Simulation summary

crystal; space group; case; functional; remark; result
monoclinic As2Se2S; C2/m; -; rev-vdW-DF2; -; E_form -0.1 eV/atom
alpha-Al2O3; R-3c; (Zr_Al–C_Al) defect complex; HSE06 hybrid DFT; "C_Al–Zr_Al(-3) has rearranged away from the named sites; the host may rearrange around C_Al–Zr_Al(-3); C_Al–Zr_Al(-4) has rearranged away from the named sites; the host may rearrange around C_Al–Zr_Al(-4)"; "E(−3/−4) - E_VBM 6.15 eV; E_CBM - E(−3/−4) 1.96 eV"
tetragonal YSc2SnB; P4/mmm; -; r2SCAN meta-GGA; -; DOS(EF) (with SOC) 0.22 per eV per atom
monoclinic LaPr(BO3)2; P21/m; -; HSE06 hybrid DFT; 4f levels left out; theoretical bandgap energy 6.1 eV
orthorhombic ScCoGa2; Pnma; -; r2SCAN meta-GGA; -; "Bader partial charge averaged over Sc sites 1.54 e; Bader partial charge averaged over Co sites -0.91 e; Bader partial charge averaged over Ga sites -0.31 e"
orthorhombic ZnBeS2; Pmn21; at 600 K; r2SCAN meta-GGA; -; "ω at 50% κph accumulation 55 cm⁻¹; ω at 90% κph accumulation 170 cm⁻¹"
triclinic ordered Ba0.75Sr0.25MoO4; P1; -; r2SCAN meta-GGA; -; "single-crystal elastic constant C44 27.4 GPa; single-crystal elastic constant C55 35.6 GPa; single-crystal elastic constant C66 30.9 GPa; single-crystal elastic constant C14 -4.7 GPa; single-crystal elastic constant C15 10.8 GPa; single-crystal elastic constant C16 -4.7 GPa"
monoclinic La2W2Si2C; C2/m; -; r2SCAN meta-GGA; -; incompressibility 123 GPa
CaAg2SiSe4; I222; -; HSE06 hybrid DFT; -; theoretical bandgap energy 0.8 eV
tetragonal Bi3O2S3; I4/mmm; -; r²SCAN+rVV10 shifted to the HSE06 gap; -; "real part of the refractive index at 589 nm with the electric field perpendicular to c 4.46; index of refraction along c at a wavelength of 589 nm 3.35"
TaCr2; Fd-3m; +1% uniaxial strain along [111]; PET-OMAD-S (machine-learned potential); -; lowest zone-center optical phonon frequency (negative if imaginary) 141.8 cm⁻¹
NbVO4; P2/c; -; r²SCAN+U; -; "averaged Nb self-IFC 453 N/m; averaged V self-IFC 272 N/m; averaged O self-IFC 215 N/m"
NiPt2Zn3; P4/mmm; -; r2SCAN meta-GGA; -; incompressibility 188 GPa
orthorhombic Ca2Pd5Ga4; Fmmm; -; r2SCAN meta-GGA; -; E_form -0.8 eV/atom
monoclinic CsRhPuS3; P21/m; -; r²SCAN+rVV10; -; "magnitude of ms(Rh) with SOC 0.26 μ_B; magnitude of ms(Pu) with SOC 4.15 μ_B"
monoclinic Y12RuTa3O28; P2; -; r2SCAN meta-GGA; -; "maximum on-site magnetic moment 1.57 μ_B; saturation magnetic polarisation Js 0.00 T; E(lowest non-FM order) − E(FM) -2 meV per magnetic atom"
trigonal ordered Cs0.5Rb1.5OsO4; P-3m1; -; r²SCAN shifted to the HSE06 gap; -; "real part of the refractive index at 589 nm with the electric field perpendicular to c 1.85; index of refraction along c at a wavelength of 589 nm 1.87"
cubic MnIr3; Pm-3m; -; r2SCAN meta-GGA; -; E_form -0.2 eV/atom
Hf4ZrN4; I4/m; -; r2SCAN meta-GGA; -; resistivity–mean free path product along the worst axis 15.5 ×10⁻¹⁶ Ω m²
Fm-3m PbS(100)/Fm-3m K2PdCl6(100) heterostructure; -; -; r²SCAN+rVV10 with HSE06 band edges; -; "Ev(PbS) - Ev(K2PdCl6) 2.12 eV; Ec(PbS) - Ec(K2PdCl6) 0.423 eV"
Ta7Fe6; R-3m; -; r2SCAN meta-GGA; -; "logarithmic volume derivative of the magnetic moment 1.52; bulk modulus 201 GPa"
tetragonal CaCrFeP2; I-4m2; -; r2SCAN meta-GGA; -; electronic density of states at the Fermi level N(EF) 0.21 per eV per atom
antifluorite Na2O; -; holes; r²SCAN with spin–orbit coupling; The holes are so heavy that they may hop rather than move in bands, which the calculation assumes; "Seebeck coefficient at 300 K and a carrier concentration of 1e+18 cm⁻³ 930 uV/K; Seebeck coefficient at 300 K and a carrier concentration of 1e+19 cm⁻³ 732 uV/K; Seebeck coefficient at 300 K and a carrier concentration of 1e+20 cm⁻³ 534 uV/K; Seebeck coefficient at 300 K and a carrier concentration of 1e+21 cm⁻³ 336 uV/K"
TiSn2PtS8; P2/m; neutral S-on-Sn antisite (site 1 of 2), 24-atom cell; rev-vdW-DF2; -; density of electronic states g(E) within roughly 0.4 eV on either side of the Fermi level 0.209 states/eV per atom